Within r2SCAN+D3(BJ), Bi₃SbSe₂Te₄ (R3m, no. 160) is found to have a conventional cell volume (hexagonal axes) of 967.0 Å³ and a number of formula units Z of 3.

Ti2RuCu (P21/m) was studied in LDA, where its conventional cell volume equals 110.9 Å³ and its number of formula units Z equals 2.

Within PBEsol, In₄Cr₂SeS₇ (Cm, no. 8) is found to have a conventional cell volume of 603.4 Å³ and a number of formula units Z of 2.

Within r2SCAN, YBC (Cmcm, no. 63) is found to have a conventional cell volume of 156.0 Å³, a number of atoms in the cell of 12 and a volume per atom of 13.00 Å³.

Within r2SCAN, Zn₂RaP₂ (P3̄m1, no. 164) is found to have a conventional cell volume of 115.1 Å³ and a number of formula units Z of 1.

Within r2SCAN+rVV10, Bi₂Ag₂Ca (Cmcm, no. 63) is found to have a conventional cell volume (Z = 4) of 498.6 Å³.

Within SevenNet-0 (machine-learned potential), SnHfSi₂O₈ (Immm, no. 71) is found to have a conventional cell volume (24 atoms) of 245.7 Å³ and a volume per atom of 10.24 Å³.

yavapaiite-type BaHfP₂O₈ was studied in r2SCAN, where its conventional cell volume equals 357.6 Å³, its number of formula units Z equals 2 and its volume per atom equals 14.90 Å³.

Within r2SCAN+rVV10, SnAgNaTe₂ (Pnma, no. 62) is found to have a conventional cell volume (Z = 4) of 575.6 Å³ and a volume per atom of 28.78 Å³.

Within PET-MAD-S 1.6 (machine-learned potential), Ti₃HfC₂As₂ (P3m1, no. 156) is found to have a conventional cell volume (8 atoms) of 111.1 Å³.

Within MACE-MPA-0 (machine-learned potential), Au₂PtAg (P6̄m2, no. 187) is found to have a conventional cell volume (4 atoms) of 69.33 Å³.

Within PBE, HgLi (P6̄m2, no. 187) is found to have a conventional cell volume of 41.18 Å³ and a number of formula units Z of 1.

Within PBEsol, SrCaCu2P2 (P-3m1) (remark: doubtful: it relaxed to a cell whose proportions differ from the given one's by over 8%) is found to have a conventional cell volume of 113.5 Å³ and a number of atoms in the cell of 6.

Within rVV10, carbon tetrachloride (C2/c, no. 15) is found to have a conventional cell volume (Z = 4) of 476.9 Å³.

Within MACE-MPA-0 (machine-learned potential), Al2GeS (I-42d) is found to have a conventional cell volume of 357.1 Å³ and a number of atoms in the cell of 16.

Ni₃Pt₄CoSi₄ (Pm, no. 6) was studied in PBEsol, where its conventional cell volume equals 150.3 Å³ and its number of atoms in the cell equals 12.

Mo2C (Pbcn) was studied in r2SCAN+rVV10, where its conventional cell volume equals 148.1 Å³ and its number of atoms in the cell equals 12.

gray antimony (Sb) was studied in PET-MAD-S 1.6 (machine-learned potential), where its conventional cell volume (hexagonal axes, 6 atoms) equals 190.1 Å³.

MgZnGe2O6 (R3) was studied in BLYP, where its conventional cell volume (hexagonal axes, 30 atoms) equals 321.6 Å³.

Within r2SCAN+rVV10, Ga₄Cu (P4/mmm, no. 123) is found to have a conventional cell volume (5 atoms) of 84.90 Å³.

Within PBEsol, strontium fluoride (Pnnm, no. 58) is found to have a conventional cell volume of 115.2 Å³, a number of formula units Z of 2 and a volume per atom of 19.20 Å³.

SrMn4Bi3Te2 (P-6m2) was studied in r2SCAN, where its conventional cell volume equals 270.1 Å³ and its number of atoms in the cell equals 10.

Sc7Hg2B12 (P-3m1) was studied in r2SCAN, where its conventional cell volume equals 245.7 Å³ and its number of atoms in the cell equals 21.

Cu₂Ca₃O₄F₂ (I4/mmm, no. 139) was studied in r2SCAN, where its conventional cell volume equals 269.9 Å³ and its number of atoms in the cell equals 22.